DFT results

crystal  space group  theory  cell volume V (Z = 1) [Å³]
KCoPdF6  P1, no. 1  r2SCAN+U  130.5